Computed values

With DFT-r2SCAN, we obtain for orthorhombic CrFeB [Ima2, No. 46] an E_hull of 114 meV per atom, an E_coh per atom of 4.95 eV per atom, a total density of states (TDOS) at E_F of 0.37 per eV per atom, an unenhanced Sommerfeld coefficient γ of 2.61 mJ/(mol K²) and a ρ_calc of 7.17 g cm⁻³. Calculations on inverse Heusler Mn2NiGe with DFT-r2SCAN yield an E_hull of 77 meV per atom, an E_coh per atom of 3.94 eV per atom, a total density of states (TDOS) at E_F of 0.52 per eV per atom, an unenhanced Sommerfeld coefficient γ of 4.96 mJ/(mol K²) and a ρ_calc of 7.76 g cm⁻³. Calculations on orthorhombic V11Co [Immm, No. 71] with DFT-r2SCAN yield an E_hull of 7 meV per atom, an E_coh per atom of 4.72 eV per atom, a total density of states (TDOS) at E_F of 1.11 per eV per atom, an unenhanced Sommerfeld coefficient γ of 31.3 mJ/(mol K²) and a ρ_calc of 6.64 g cm⁻³. With DFT-r2SCAN, we obtain for orthorhombic SrCuGa2 [Cmcm, No. 63] an E_hull of 47 meV per atom, an E_coh per atom of 3.25 eV per atom, a total density of states (TDOS) at E_F of 0.38 per eV per atom, an unenhanced Sommerfeld coefficient γ of 3.56 mJ/(mol K²) and a ρ_calc of 5.78 g cm⁻³.